Computed values

CuLiO (I4/mmm)
functional: r²SCAN
convex hull distance ΔE_hull: 0.0 meV atom⁻¹
cohesive energy per atom: 4.07 eV/atom
ρ: 4.26 g/cm³

BaAu3As (I4mm)
functional: r²SCAN
enthalpy of formation: -0.59 eV/atom

ordered CdGe₀.₅Si₀.₅As₂ (I4̄), Tm at the Cd position (Tm_Cd), growth environment most conducive to this defect, lattice site 2c (0, 0.5, 0.25)
functional: r2SCAN+rVV10 with HSE06 band edges
formation energy at the VBM for charge state +1: 1.36 eV
formation energy at the VBM for charge state 0: 2.36 eV
formation energy at the VBM for charge state -1: 3.83 eV

Ir₁₂Sc₂Si₇ (P6̄)
functional: r²SCAN
colour parameter L*: 78
color coordinate a*: -1
b* value: 3
CIELAB chroma C*: 3

Fr3Rb(TeO3)2 (P-3m1)
functional: r2SCAN+rVV10
energy spacing of the two uppermost valence bands: 0.00 eV

tetragonal spinel Cr₂NiO₄
functional: r2SCAN+U
⟨q_Bader⟩(Ni): 1.33 e
⟨q_Bader⟩(Cr): 1.85 e
⟨q_Bader⟩(O): -1.26 e

Ga₄Ni₃Rh (I4/mmm)
functional: r²SCAN
density of states at the Fermi energy: 0.46 per eV per atom

Li2Cu3SbO8 (R-3)
functional: r²SCAN
⟨q_Bader⟩(Li): 0.92 e
⟨q_Bader⟩(Cu): 1.34 e
⟨q_Bader⟩(Sb): 3.03 e
⟨q_Bader⟩(O): -1.11 e

BaCu₉Ge₄(001) slab (I4/mcm), outermost layer Ba, subsurface 2 Cu
functional: r²SCAN
work function: 2.00 eV

AlNbPt₂ (P4/mmm)
functional: r²SCAN
asymmetry parameter of the electric field gradient at Nb: 0.00
electric field gradient V_zz at Al: -0.07 ×10²¹ V/m²
asymmetry parameter of the electric field gradient at Al: 0.00

MgPbSe₂ (P4/mmm)
functional: PET-OMat-S (machine-learned potential)
min. optical phonon freq. at Γ (imag. as negative): -53.62 cm^-1

At₆Cs₂KTh (P4/mmm)
functional: r2SCAN+rVV10
magnetic moment: 0.10 Bohr magnetons per atom

SbSi₂Ti₅ (I4/mcm)
functional: r²SCAN
per-atom electron population of the occupied Ti(3d) states: 3.0
Ti 3d-band center vs. E_F (occupied states): -1.35 eV
per-atom electron population of the occupied Si(3p) states: 3.1
Si 3p-band center vs. E_F (occupied states): -3.13 eV
per-atom electron population of the occupied Sb(5s) states: 1.5
Sb 5s-band center vs. E_F (occupied states): -10.29 eV

Ge₄Ni₁₅Rh (P4/mmm)
functional: r²SCAN
ρ: 9.49 g/cm³
energy relative to the most stable decomposition products: 38 meV atom⁻¹
cohesive energy per atom: 4.71 eV/atom
N(E_F): 0.68 per eV per atom

Au₂CaO₁₆S₄ (C2/m), T/K = 600
functional: r²SCAN
wavenumber below which modes carry 50% of the heat in a polycrystal with 100 nm grains: 62 cm^-1
wavenumber below which modes carry 90% of the heat in a polycrystal with 100 nm grains: 572 cm^-1

beta-N₄Si₃, +3.38% shear, axes [0001] and [112̄0]
functional: N12-SX
calculated smallest valence-to-conduction band gap at the same k-point: 6.313 eV
energy difference ΔE with respect to the unstrained lattice: 4.079 meV atom⁻¹
shear stress τ: 3.766 GPa
expt.: unstrained N4Si3 (γ, spinel, Fd-3m): band gap = 5.05 eV (direct)